Simulation summary

- BaPd2Ge (space group Pmmn): DFT-r2SCAN cell volume V (Z = 2) 189.0 Å³, volume per atom 23.62 Å³
- NaBaTiBiO6 (space group F-43m): AM05 cell volume V 530.9 Å³, number of formula units Z 4
- Fr2CsRbPt2H4 (space group Amm2): DFT-HSE06 cell volume V 542.1 Å³, number of atoms in the cell 20
- NaAlW2O8 (space group C2/c): r2SCAN+U cell volume V (48 atoms) 670.6 Å³
- HgZnS2 (space group Pmn2_1): DFT-HSE06 cell volume V 181.8 Å³, number of formula units Z 2, volume per atom 22.72 Å³
- Ni7AuIn4 (space group P-6m2): DFT-PBEsol cell volume V 171.2 Å³, number of formula units Z 1
- LaY3Al4O12 (space group Im-3m): MACE-MPA-0+D3(BJ) (machine-learned potential) cell volume V (40 atoms) 409.6 Å³
- BiSc6Te5 (space group C2/m): r2SCAN+rVV10 cell volume V (Z = 2) 610.1 Å³
- Ti2N (space group P6_3mc): DFT-r2SCAN cell volume V 74.40 Å³, number of atoms in the cell 6, volume per atom 12.40 Å³
- BaCa3Pt (space group P-1): r2SCAN+rVV10 cell volume V (10 atoms) 402.6 Å³
- La9Co2In3 (space group P-3m1): DFT-r2SCAN cell volume V 437.2 Å³, number of atoms in the cell 14, volume per atom 31.23 Å³
- TiZr2Mo (space group Fm-3m): DFT (LDA) cell volume V (16 atoms) 289.2 Å³, volume per atom 18.07 Å³
- Ti7Cu (space group I4/mmm): DFT-PBEsol cell volume V 253.5 Å³, number of formula units Z 2
- InLa2Zn3Al4 (space group P-4m2): DFT (LDA) cell volume V (Z = 1) 196.4 Å³, volume per atom 19.64 Å³
- PbHfS3 (space group Pnma): DFT-r2SCAN cell volume V (20 atoms) 485.8 Å³
- V6SiC3 (space group P2_1/m): DFT-r2SCAN cell volume V 216.2 Å³, number of formula units Z 2
- MgCdZnSe2S (space group C2): DFT (LDA) cell volume V 574.1 Å³, number of atoms in the cell 24
- Si6Ge3CSn2 (space group Cm): DFT-PBE cell volume V 516.6 Å³, number of formula units Z 2
- CsCdP (space group P-6m2): DFT (LDA) cell volume V 89.09 Å³, number of atoms in the cell 3, volume per atom 29.70 Å³
- Ta2O5 (space group C2/m): DFT-r2SCAN cell volume V (Z = 2) 244.8 Å³, volume per atom 17.48 Å³
- CoNiCu2 (space group P4mm): EAM (force field) cell volume V (4 atoms) 45.75 Å³
- CoPt2Cu2 (space group R-3m): EAM (force field) cell volume V (hexagonal axes) 190.1 Å³, number of atoms in the cell 15, volume per atom 12.67 Å³
- ScIr2Al (space group P4/mmm): DFT-r2SCAN cell volume V (4 atoms) 59.60 Å³, volume per atom 14.90 Å³
- Ni4AuAl5 (space group P4/mmm): DFT-r2SCAN cell volume V 125.9 Å³, number of formula units Z 1, volume per atom 12.59 Å³
- Ti2TaSn (space group Cmcm): DFT-HSE06 cell volume V (Z = 4) 284.1 Å³
- Ag2PbMgSe4 (space group I-4): HSEsol cell volume V 436.8 Å³, number of formula units Z 2, volume per atom 27.30 Å³
- zinc-blende ZnO: PET-OMAD-S (machine-learned potential) cell volume V 94.34 Å³, number of atoms in the cell 8
- TiMoGeSi3 (space group C2): DFT-PBEsol cell volume V 166.9 Å³, number of formula units Z 2, volume per atom 13.91 Å³
- MgSc2O (space group R3m): DFT-r2SCAN cell volume V (hexagonal axes, 12 atoms) 208.6 Å³
- V2NbCN2 (space group Immm): PET-MAD-S 1.6 (machine-learned potential) cell volume V (12 atoms) 114.7 Å³
- Cu2Sb (space group P4/nmm): vdW-DF2 cell volume V (6 atoms) 112.9 Å³, volume per atom 18.82 Å³
- Co2Pd3Pt3 (space group Fmmm): DFT-PBEsol cell volume V 443.8 Å³, number of atoms in the cell 32